crystal, space group, system, theory, remark, result
K2NiF4-type ZnRb2F4, -, -, r2SCAN, -, volume 16.7 Å³ per atom
Ti2SrBaN4, P4mm, -, r2SCAN, -, F_vib(50 K) 62 meV/atom; F_vib(100 K) 60 meV/atom; F_vib(200 K) 49 meV/atom; F_vib(298 K) 31 meV/atom; F_vib(600 K) -63 meV/atom; F_vib(1000 K) -243 meV/atom
KHgAsSe3, P21/m, -, r2SCAN+rVV10, -, convex hull distance ΔE_hull 50 meV/atom; cohesive energy (E_coh) 2.65 eV per atom; density 5.67 g cm⁻³; DFT+SOC formation energy -0.514 eV per atom
Mo2Ta3, I4/mmm, -, r2SCAN, -, lattice constant a 3.231 Å; cell parameter along the c axis 16.19 Å; density 14.44 g cm⁻³; mean nearest-neighbour distance 2.766 Å
Ca2LaMn4AmO12, Pm, -, r2SCAN+U, -, mean Bader atomic volume of calcium 11.4 Å3; mean Bader atomic volume of lanthanum 16.8 Å3; mean Bader atomic volume of manganese 7.0 Å3; mean Bader atomic volume of americium 16.1 Å3; mean Bader atomic volume of oxygen 11.7 Å3
PdMn2S4, Fd-3m, -, r2SCAN, -, ε2^inter(3 eV) 11; ε2^inter(5 eV) 4.9
Cu8K4Te11, C2/m, -, r2SCAN+rVV10, -, 3p-projected electron count per K site in the occupied bands 6.0; occupied K 3p band centre relative to EF -14.76 eV; 3d-projected electron count per Cu site in the occupied bands 9.8; occupied Cu 3d band centre relative to EF -2.88 eV; 5s-projected electron count per Te site in the occupied bands 1.8; occupied Te 5s band centre relative to EF -11.78 eV
AgNi4, R-3m, in the Pd4Ag lattice, PBEsol+SOC, -, D(E) averaged from about 0.2 eV below to about 0.2 eV above EF 1.872 states/eV per atom; max. atomic spin moment ms 0.708 μ_B; maximum absolute m_orb over all atomic sites 0.080 μ_B
PrNaO2, I41/amd, "missing Pr atom, in the growth regime where the defect forms most readily", r2SCAN with HSE06 band edges, -, E_form (EF at midgap) 1.74 eV
ZnSnP2(110) on KCl(110), -, -, r2SCAN+rVV10, -, work of interfacial separation 0.334 J m-2; shortest film–substrate distance 2.54 Å; interfacial dipole energy 1.31 eV
HgYbF4, P4/mmm, -, r2SCAN, -, ρλ along the worst axis 73.2 ×10⁻¹⁶ Ω m²; charge-current spin polarization Pj 28 %
V2O9Se2, P21/c, "missing O atom, Wyckoff position 4e at (0.06, 0.54, 0.84)", r2SCAN+rVV10 with HSE06 band edges, further charges may be stable, (2+/0) transition level above the valence band 2.09 eV; (2+/0) transition level below the conduction band 1.22 eV
NpInLiBr6, P-31c, -, HSE06, -, "calculated smallest direct band-gap energy Eg,dir 1.57 eV"
fluorite-type CaF2, -, "diffusion of interstitial Cu, q = +1", RPA+ on r2SCAN's orbitals, this method missed its lab check, three-dimensional diffusion barrier 1.56 eV
InGe14As, F-43m, -, r2SCAN, -, bulk modulus B 64 GPa
Ga2Ir2Sr, Fddd, -, r2SCAN, -, C44 41.1 GPa; C55 50.6 GPa; C66 33.9 GPa
CoMn3Si, P213, -, r2SCAN, -, Js 0.64 T; spin polarization ratio at the Fermi level -27 %
Co2Y6Ge, Immm, -, r2SCAN, -, formation energy -0.27 eV per atom
La12Si5Bi, Immm, -, r2SCAN, -, volume scaling exponent of the magnetic moment 0.65; bulk modulus 45.7 GPa
V2CrBaO8, P-3m1, -, r2SCAN+U, -, separation of the two highest valence bands in the VBM spin channel 0.13 eV
BaRbPO4, Pnma, -, r2SCAN, -, convex hull distance ΔE_hull 0.0 meV/atom; cohesive energy (E_coh) 5.39 eV per atom; density 4.66 g cm⁻³
Zr7P4, C2/m, -, r2SCAN, -, formation energy -1.29 eV per atom
InRhY4Ge4, C2/m, -, r2SCAN, -, Y-4d N(EF) per eV per Y atom 0.45; Rh-4d N(EF) per eV per Rh atom 0.30; In-5s N(EF) per eV per In atom 0.020; In-5p N(EF) per eV per In atom 0.14; Ge-4s N(EF) per eV per Ge atom 0.010; Ge-4p N(EF) per eV per Ge atom 0.12
InAlK2O4, P2/m, in the K2ScInO4 lattice, vdW-DF-cx, -, calculated lowest direct bandgap 2.534 eV
YSc2MgC, P4/mmm, -, r2SCAN, -, real relative permittivity (n² − k²) at 633 nm 6.3; Im(ε) at 633 nm 14
YDyRb2S4, P2/m, -, r2SCAN+rVV10, 4f levels left out, convex hull distance ΔE_hull 0.0 meV/atom; density 4.25 g cm⁻³
TaMn4Ru, F-43m, +2% biaxial strain in the (111) plane, HSE06, -, lowest Γ-point phonon frequency excluding acoustic modes (imaginary reported as negative) 143.4 cm-1
Fe4CoAl4Ge, P4/m, -, r2SCAN, -, maximum on-site magnetic moment 1.95 μ_B; Js 0.00 T; abs(P(EF)) 0.00 %
CoNaFr2F6, C2/m, -, HSE06, -, size of the largest magnetic moment inside any cobalt atomic sphere 3.23 μ_B; size of the largest magnetic moment inside any fluorine atomic sphere 0.11 μ_B
WTe (21-30), P63/m, -, r2SCAN+rVV10, -, surface energy per unit area 0.19 J m-2
NbSeCl3, P2/c, n-type carriers, r2SCAN with spin–orbit coupling, "The undoped crystal's own electrons and holes change the coefficient by 10 μV/K or more up to 10¹⁹ per cm³ at 900 K, and the second set's often at heavier doping and lower temperature too. Those values hang on the gap, and on giving electrons and holes the same relaxation time. r2SCAN usually makes a gap too narrow. HSE06 gives these bands a gap of 1.81 eV", "S (300 K, doping 1e+18 cm⁻³) -595 μV/K; S (300 K, doping 1e+19 cm⁻³) -398 μV/K; S (300 K, doping 1e+20 cm⁻³) -212 μV/K; S (300 K, doping 1e+21 cm⁻³) -66 μV/K"
Ni2ScSnO6, R3, -, r2SCAN+U, -, Fermi-level DOS including spin-orbit effects 0.19 per eV per atom